Calculated properties

| crystal | symmetry | theory | remark | net magnetic moment [μB/formula unit] |
|---|---|---|---|---|
| PtFe2Mn | Pmm2 | r2SCAN | another spin order may be lower | 9.99 |
| rutile PtO2 | P4_2/mnm | r2SCAN | - | 0.00 |
| V3SnS6 | P6_3/mcm | r2SCAN | - | 0.00 |
| Th3ZnP2N8 | P-3 | r2SCAN | - | 0.00 |
| Cu3CaBa2F14 | C2/c | r2SCAN | - | 0.00 |
| LaPS4 | P42/mnm | r2SCAN+rVV10 | - | 0.00 |
| IrV2Ti | F-43m | r2SCAN | - | 0.86 |
| SnPdSe2 | C2/m | r2SCAN+rVV10 | - | 0.00 |
| Os2EuB2 | Fddd | r2SCAN | - | 6.2 |
| Pd3Pt3Fe2 | P4mm | PBE | another spin order may be lower | 8.56 |
| V4TaS8 | C2/m | PBEsol | doubtful: it relaxed to a cell whose proportions differ from the given one's by over 8% | 0.44 |
| Mo4Ti3B8C2 | Immm | r2SCAN | - | 0.00 |